DFT results

According to r²SCAN+rVV10, β-TeI has a S$_{vib}$ at 50 K of 25.4 J/(mol K), a S$_{vib}$ at 100 K of 51.8 J/(mol K), a S$_{vib}$ at 200 K of 84.0 J/(mol K), a S$_{vib}$ at 298 K of 103.4 J/(mol K), a S$_{vib}$ at 600 K of 137.8 J/(mol K) and a S$_{vib}$ at 1000 K of 163.4 J/(mol K). As measured, TeI (α, P-1) has a standard entropy of 101.6 J/(mol K) (298.15 K, e.m.f.).
According to DFT (r2SCAN), tetragonal intermetallic BaScIn (space group P4/nmm, no. 129) has an energy above the convex hull of 14 meV/atom, an atomization energy per atom of 3.26 eV atom⁻¹, an electronic density of states at the Fermi level N(E$_F$) of 0.05 per eV per atom, a band value of the electronic specific heat coefficient of 0.33 mJ/(mol K²) and a ρ$_{calc}$ of 4.69 g/cm^3.
According to DFT (r2SCAN), orthorhombic intermetallic SrAu$_3$In$_3$ (space group Pmmn, no. 59) has a S$_{vib}$ at 50 K of 74.2 J/(mol K), a S$_{vib}$ at 100 K of 163.8 J/(mol K), a S$_{vib}$ at 200 K of 275.8 J/(mol K), a S$_{vib}$ at 298 K of 343.0 J/(mol K), a S$_{vib}$ at 600 K of 464.1 J/(mol K) and a S$_{vib}$ at 1000 K of 553.0 J/(mol K).
According to DFT (r2SCAN), hexagonal titanium cobalt germanide TiCoGe (space group P-62m, no. 189) has an energy above the convex hull of 61 meV/atom, an atomization energy per atom of 4.94 eV atom⁻¹, an electronic density of states at the Fermi level N(E$_F$) of 0.33 per eV per atom, a band value of the electronic specific heat coefficient of 2.31 mJ/(mol K²) and a ρ$_{calc}$ of 7.36 g/cm^3.
At the PBEsol+DMFT level, tetragonal zinc cobalt nitride Zn$_3$CoN (space group P4/mmm, no. 123) (+2% [001] uniaxial strain) shows an electronic specific heat coefficient C$_{el}$/T of 11.445 mJ/(mol K²).
At the DFT (r2SCAN) level, monoclinic Lu(CH$_3$ON)$_2$(HCO$_2$)$_3$ (space group C2, no. 5) shows a S$_{vib}$ at 50 K of 35 J/(mol K), a S$_{vib}$ at 100 K of 115 J/(mol K), a S$_{vib}$ at 200 K of 260 J/(mol K), a S$_{vib}$ at 298 K of 368 J/(mol K), a S$_{vib}$ at 600 K of 618 J/(mol K) and a S$_{vib}$ at 1000 K of 852 J/(mol K).
According to DFT (r2SCAN), Cs2ZrF6 (space group P-3m1) has a Cv (T = 50 K) of 85.5 J/(mol K), a Cv (T = 100 K) of 135.9 J/(mol K), a Cv (T = 200 K) of 180.0 J/(mol K), a Cv (T = 298 K) of 199.8 J/(mol K), a Cv (T = 600 K) of 216.9 J/(mol K) and a Cv (T = 1000 K) of 221.4 J/(mol K).
According to PBEsol+DMFT, tetragonal intermetallic PtPd$_4$Ni$_4$(100) (space group I4/mmm, no. 139) (8.0 Å thick layer) has an electronic specific heat coefficient C$_{el}$/T of 94.41 mJ/(mol K²).
At the PBEsol+DMFT level, TiVSeTe3 (space group P3m1) shows an electronic specific heat coefficient C$_{el}$/T of 24.366 mJ/(mol K²).
According to DFT (r2SCAN), monoclinic intermetallic CaMgAuIn (space group C2/m, no. 12) has an energy above the convex hull of 40 meV/atom, an atomization energy per atom of 3.00 eV atom⁻¹, an electronic density of states at the Fermi level N(E$_F$) of 0.41 per eV per atom, a band value of the electronic specific heat coefficient of 3.84 mJ/(mol K²), a ρ$_{calc}$ of 6.57 g/cm^3 and a ΔE$_f$ with SOC of -0.616 eV atom⁻¹.
At the DFT (r2SCAN) level, amorphous Co56B31W13 (remark: a learned potential made the glass) shows a S$_{vib}$(300 K) of 2.79 k_B per atom and a zero point energy E$_{ZP}$ of 56.2 meV/atom.
At the r²SCAN+rVV10 level, SiO$_2$-CaO-Al$_2$O$_3$ glass (40.9 mol% CaO and 17 mol% Al$_2$O$_3$, balance SiO$_2$) (remark: a learned potential made the glass) shows a S$_{vib}$(300 K) of 1.96 k_B per atom and a zero point energy E$_{ZP}$ of 87.1 meV/atom.
At the DFT (r2SCAN) level, tetragonal yttrium ruthenium rhodium carbide YRuRh$_2$C (space group P4/mmm, no. 123) shows an energy above the convex hull of 38 meV/atom, an atomization energy per atom of 6.21 eV atom⁻¹, an electronic density of states at the Fermi level N(E$_F$) of 0.68 per eV per atom, a band value of the electronic specific heat coefficient of 8.00 mJ/(mol K²) and a ρ$_{calc}$ of 9.51 g/cm^3.
At the r²SCAN+rVV10 level, La4BiSeS2 (space group P2/m) shows an energy above the convex hull of 44 meV/atom, an atomization energy per atom of 5.62 eV atom⁻¹, an electronic density of states at the Fermi level N(E$_F$) of 0.45 per eV per atom, a band value of the electronic specific heat coefficient of 8.48 mJ/(mol K²), a ρ$_{calc}$ of 6.58 g/cm^3 and a ΔE$_f$ with SOC of -2.081 eV atom⁻¹.
At the r²SCAN+U level, SrFeIrO5 (space group P-1) shows a S$_{vib}$ at 50 K of 12.8 J/(mol K), a S$_{vib}$ at 100 K of 44.0 J/(mol K), a S$_{vib}$ at 200 K of 109.6 J/(mol K), a S$_{vib}$ at 298 K of 165.6 J/(mol K), a S$_{vib}$ at 600 K of 285.6 J/(mol K) and a S$_{vib}$ at 1000 K of 383.2 J/(mol K).
According to DFT-PBEsol, Ba2NF (space group R-3m) has an entropy at 298.15 K of 156.68 J/(mol K).
At the DFT (r2SCAN) level, monoclinic intermetallic V$_3$CoRh$_6$ (space group P2$_1$/m, no. 11) shows an energy above the convex hull of 37 meV/atom, an atomization energy per atom of 5.49 eV atom⁻¹, an electronic density of states at the Fermi level N(E$_F$) of 0.77 per eV per atom, a band value of the electronic specific heat coefficient of 18.1 mJ/(mol K²) and a ρ$_{calc}$ of 10.37 g/cm^3.
According to DFT (r2SCAN), TiW (space group P21/m) has a S$_{vib}$ at 50 K of 5.0 J/(mol K), a S$_{vib}$ at 100 K of 19.8 J/(mol K), a S$_{vib}$ at 200 K of 46.0 J/(mol K), a S$_{vib}$ at 298 K of 64.2 J/(mol K), a S$_{vib}$ at 600 K of 97.8 J/(mol K) and a S$_{vib}$ at 1000 K of 123.2 J/(mol K).
According to DFT (r2SCAN), tetragonal intermetallic Sc$_2$PtZn (space group P4/mmm, no. 123) has an energy above the convex hull of 8 meV/atom, an atomization energy per atom of 4.69 eV atom⁻¹, an electronic density of states at the Fermi level N(E$_F$) of 0.54 per eV per atom, a band value of the electronic specific heat coefficient of 5.04 mJ/(mol K²), a ρ$_{calc}$ of 8.06 g/cm^3 and a ΔE$_f$ with SOC of -0.873 eV atom⁻¹.
According to r²SCAN+U, BaNp6F25 (space group R-3m) has an energy above the convex hull of 0.0 meV/atom, an electronic density of states at the Fermi level N(E$_F$) of 0.34 per eV per atom, a band value of the electronic specific heat coefficient of 25.6 mJ/(mol K²), a ρ$_{calc}$ of 7.24 g/cm^3 and a N(E$_F$) with SOC of 0.36 per eV per atom.
According to PET-MAD, harmonic, at constant volume, on a structure that the potential relaxed and DFT didn't, Na4WSe4S (space group P21/c) has a harmonic heat capacity at 298 K by a learned potential of 237 J/(mol K).
According to DFT (r2SCAN), trigonal thallium technetium fluoride Tl$_2$TcF$_6$ (space group P-3m1, no. 164) has a Cv (T = 50 K) of 84.6 J/(mol K), a Cv (T = 100 K) of 130.5 J/(mol K), a Cv (T = 200 K) of 175.5 J/(mol K), a Cv (T = 298 K) of 196.2 J/(mol K), a Cv (T = 600 K) of 216.0 J/(mol K) and a Cv (T = 1000 K) of 221.4 J/(mol K).
According to r²SCAN+rVV10, monoclinic calcium lanthanum selenide CaLa$_2$Se$_4$ (space group P2/m, no. 10) has a Cv (T = 50 K) of 71.4 J/(mol K), a Cv (T = 100 K) of 132.3 J/(mol K), a Cv (T = 200 K) of 162.4 J/(mol K), a Cv (T = 298 K) of 168.7 J/(mol K), a Cv (T = 600 K) of 172.9 J/(mol K) and a Cv (T = 1000 K) of 174.3 J/(mol K).
According to DFT (r2SCAN), monoclinic scandium selenide Sc$_3$Se$_4$ (space group C2/m, no. 12) has an energy above the convex hull of 0.0 meV/atom, an atomization energy per atom of 5.14 eV atom⁻¹, an electronic density of states at the Fermi level N(E$_F$) of 0.34 per eV per atom, a band value of the electronic specific heat coefficient of 5.60 mJ/(mol K²) and a ρ$_{calc}$ of 4.66 g/cm^3.
At the DFT (r2SCAN) level, monoclinic nickel platinum boride Ni$_3$Pt$_4$B$_2$ (space group C2/m, no. 12) shows an energy above the convex hull of 110 meV/atom, an atomization energy per atom of 5.58 eV atom⁻¹, an electronic density of states at the Fermi level N(E$_F$) of 0.51 per eV per atom, a band value of the electronic specific heat coefficient of 10.80 mJ/(mol K²), a ρ$_{calc}$ of 15.22 g/cm^3 and a ΔE$_f$ with SOC of -0.120 eV atom⁻¹.
At the DFT (r2SCAN) level, rhombohedral palladium platinum sulfide PdPt$_4$S$_8$ (space group R-3m, no. 166) shows a Cv (T = 50 K) of 72 J/(mol K), a Cv (T = 100 K) of 159 J/(mol K), a Cv (T = 200 K) of 257 J/(mol K), a Cv (T = 298 K) of 290 J/(mol K), a Cv (T = 600 K) of 315 J/(mol K) and a Cv (T = 1000 K) of 321 J/(mol K).
According to DFT (r2SCAN), Zn2Ga8Al (space group C2/m) has an energy above the convex hull of 102 meV/atom, an atomization energy per atom of 2.56 eV atom⁻¹, an electronic density of states at the Fermi level N(E$_F$) of 0.31 per eV per atom, a band value of the electronic specific heat coefficient of 8.1 mJ/(mol K²) and a ρ$_{calc}$ of 5.81 g/cm^3.
According to DFT (r2SCAN), V6Mn5Ni (space group Immm) has an energy above the convex hull of 46 meV/atom, an atomization energy per atom of 4.24 eV atom⁻¹, an electronic density of states at the Fermi level N(E$_F$) of 0.63 per eV per atom, a band value of the electronic specific heat coefficient of 17.8 mJ/(mol K²) and a ρ$_{calc}$ of 6.79 g/cm^3.
According to r²SCAN+rVV10, hexagonal rubidium rhodium bromide Rb$_3$Rh$_2$Br$_9$ (space group P6$_3$/mmc, no. 194) has a Cv (T = 50 K) of 182 J/(mol K), a Cv (T = 100 K) of 274 J/(mol K), a Cv (T = 200 K) of 325 J/(mol K), a Cv (T = 298 K) of 337 J/(mol K), a Cv (T = 600 K) of 346 J/(mol K) and a Cv (T = 1000 K) of 349 J/(mol K).
At the PBEsol+DMFT level, tetragonal hafnium vanadium nitride HfV$_2$N (space group P4/nmm, no. 129) shows an electronic specific heat coefficient C$_{el}$/T of 12.468 mJ/(mol K²).
At the DFT (r2SCAN) level, monoclinic intermetallic Zr$_2$Cr$_3$Mn (space group C2/m, no. 12) shows an energy above the convex hull of 76 meV/atom, an atomization energy per atom of 4.15 eV atom⁻¹, an electronic density of states at the Fermi level N(E$_F$) of 0.68 per eV per atom, a band value of the electronic specific heat coefficient of 9.60 mJ/(mol K²) and a ρ$_{calc}$ of 6.55 g/cm^3.
According to DFT (r2SCAN), Y4Co3 (space group R-3m) has an energy above the convex hull of 95 meV/atom, an atomization energy per atom of 4.38 eV atom⁻¹, an electronic density of states at the Fermi level N(E$_F$) of 0.30 per eV per atom, a band value of the electronic specific heat coefficient of 4.90 mJ/(mol K²) and a ρ$_{calc}$ of 5.81 g/cm^3.